{"compound": "Zr₄BN₃", "space_group": "Pm3̄m", "method": "PET-OMAD-S (machine-learned potential)", "lowest optical-branch frequency at the BZ center (negative for an imaginary mode) [1/cm]": 189.5, "orientation-averaged linear thermal expansion coefficient αL(300 K) [10⁻⁶/K]": 6.821, "thermodynamic Grüneisen parameter γth at 300 K": 1.692, "Cp(300 K) [J/(mol K)]": 156.48, "entropy at 298.15 K [J/(mol K)]": 145.44}
{"compound": "GaFe₂V", "space_group": "Fm3̄m", "method": "PET-OMAD-S (machine-learned potential)", "lowest optical-branch frequency at the BZ center (negative for an imaginary mode) [1/cm]": 221.1, "orientation-averaged linear thermal expansion coefficient αL(300 K) [10⁻⁶/K]": 8.906, "thermodynamic Grüneisen parameter γth at 300 K": 1.865, "Cp(300 K) [J/(mol K)]": 90.56, "entropy at 298.15 K [J/(mol K)]": 96.48}
{"compound": "ordered InP₀.₆As₀.₄", "space_group": "I4̄m2", "method": "DFT-PBEsol", "lowest optical-branch frequency at the BZ center (negative for an imaginary mode) [1/cm]": 43.62, "orientation-averaged linear thermal expansion coefficient αL(300 K) [10⁻⁶/K]": 4.028, "thermodynamic Grüneisen parameter γth at 300 K": 0.517, "Cp(300 K) [J/(mol K)]": 46.30, "entropy at 298.15 K [J/(mol K)]": 71.56}
{"compound": "IrRuTaMg", "space_group": "F4̄3m", "method": "DFT-r2SCAN", "lowest optical-branch frequency at the BZ center (negative for an imaginary mode) [1/cm]": 156.2, "orientation-averaged linear thermal expansion coefficient αL(300 K) [10⁻⁶/K]": 6.157, "thermodynamic Grüneisen parameter γth at 300 K": 1.733, "Cp(300 K) [J/(mol K)]": 92.24, "entropy at 298.15 K [J/(mol K)]": 116.08}
{"compound": "Ga₂Pd", "space_group": "Fm3̄m", "method": "DFT-PBEsol", "lowest optical-branch frequency at the BZ center (negative for an imaginary mode) [1/cm]": 160.0, "orientation-averaged linear thermal expansion coefficient αL(300 K) [10⁻⁶/K]": 12.02, "thermodynamic Grüneisen parameter γth at 300 K": 1.671, "Cp(300 K) [J/(mol K)]": 74.01, "entropy at 298.15 K [J/(mol K)]": 118.05}
{"compound": "CsAuS", "space_group": "Cmcm", "method": "DFT-r2SCAN", "lowest optical-branch frequency at the BZ center (negative for an imaginary mode) [1/cm]": 26.52, "orientation-averaged linear thermal expansion coefficient αL(300 K) [10⁻⁶/K]": 32.15, "thermodynamic Grüneisen parameter γth at 300 K": 1.295, "Cp(300 K) [J/(mol K)]": 73.86, "entropy at 298.15 K [J/(mol K)]": 145.44}
{"compound": "ordered In₀.₅Ga₀.₂₅Al₀.₂₅P", "space_group": "P4̄m2", "method": "PET-OMAD-S (machine-learned potential)", "lowest optical-branch frequency at the BZ center (negative for an imaginary mode) [1/cm]": 57.94, "orientation-averaged linear thermal expansion coefficient αL(300 K) [10⁻⁶/K]": 4.061, "thermodynamic Grüneisen parameter γth at 300 K": 0.544, "Cp(300 K) [J/(mol K)]": 44.22, "entropy at 298.15 K [J/(mol K)]": 57.40}
{"compound": "GaAlN2", "space_group": "R3m", "method": "PET-OMAD-S (machine-learned potential)", "lowest optical-branch frequency at the BZ center (negative for an imaginary mode) [1/cm]": 110.7, "orientation-averaged linear thermal expansion coefficient αL(300 K) [10⁻⁶/K]": 3.713, "basal-plane linear expansion coefficient α⊥ at 300 K [10⁻⁶/K]": 3.840, "linear thermal expansion coefficient parallel to the c axis at 300 K [10⁻⁶/K]": 3.458, "thermodynamic Grüneisen parameter γth at 300 K": 0.826, "Cp(300 K) [J/(mol K)]": 66.84}